Computed values

Calculations on trigonal GeSb₄Te₇ with rev-vdW-DF2 yield a unit cell volume (12 atoms) of 379.5 Å³.
Calculations on MoNb6In (space group Pm-3) with r2SCAN yield a unit cell volume (Z = 1) of 144.8 Å³ and a volume per atom of 18.10 Å³.
With PBE+D3(BJ), we obtain for Zr₂Te₂SeS (space group P3m1) a volume of the conventional unit cell of 155.1 Å³ and a number of formula units Z of 1.
Calculations on ZnPbLi₂O₄ (space group P2/m) with r2SCAN yield a unit cell volume (8 atoms) of 84.48 Å³ and a volume per atom of 10.56 Å³.
With PET-OMAD-S+D3(BJ) (machine-learned potential), we obtain for Cd3Zn2Se4Te (space group R3m) a volume of the conventional unit cell (hexagonal axes) of 779.8 Å³, a number of formula units Z of 3 and a volume per atom of 25.99 Å³.
With rev-vdW-DF2, we obtain for MgSc₂GeO₅ (space group P3m1) a unit-cell volume of 110.1 Å³ and a number of formula units Z of 1.
With HSE06, we obtain for Eu₄As₂O (space group I4/mmm) a volume of the conventional unit cell (14 atoms) of 373.1 Å³.
With r2SCAN+rVV10, we obtain for Au₃Ce₃Sb₄ (space group I-43d) a volume of the conventional unit cell of 1025 Å³ and a number of atoms in the cell of 40.
Calculations on Pb4SnTe5 (space group R-3m) with PBEsol yield a volume of the conventional unit cell (hexagonal axes, 30 atoms) of 989.1 Å³.
With r2SCAN, we obtain for Mn₂Hf₃Mg (space group P4/mmm) a volume of the conventional unit cell of 107.8 Å³ and a number of formula units Z of 1.
With PBEsol, we obtain for Ru₃Hf₃GeSi₂ (space group P-62m) a unit cell volume of 140.1 Å³ and a number of atoms in the cell of 9.
Calculations on Ge2SiC (space group Cm) with MACE-MPA-0 (machine-learned potential) yield a volume of the conventional unit cell (16 atoms) of 288.8 Å³.
With MACE-MPA-0 (machine-learned potential), we obtain for CuFe₅Se₆ (space group R-3) a unit cell volume (hexagonal axes) of 582.9 Å³, a number of formula units Z of 3 and a volume per atom of 16.19 Å³.
With r2SCAN+U, we obtain for Cs2NiFeO4 (space group P-1) a unit-cell volume (32 atoms) of 580.8 Å³ and a volume per atom of 18.15 Å³.
Calculations on ZrHfO₄ (space group C2/m) with rev-vdW-DF2 yield a unit cell volume (12 atoms) of 166.6 Å³ and a volume per atom of 13.88 Å³.
Calculations on orthorhombic PbBaO₃ with LDA yield a unit cell volume of 308.6 Å³ and a number of atoms in the cell of 20.